Calculated properties

CaSi2 (P6/mmm, #191), on the lattice of BaSi2
functional: PBEsol+U
remark: doubtful
average v_F: 7.492 10⁵ m/s

CdIn2Zr (P4/mmm, #123)
functional: HSE06 hybrid DFT
remark: doubtful
average v_F: 8.416 10⁵ m/s

AgCu (P4/nmm, #129)
functional: rev-vdW-DF2
remark: doubtful
average v_F: 10.84 10⁵ m/s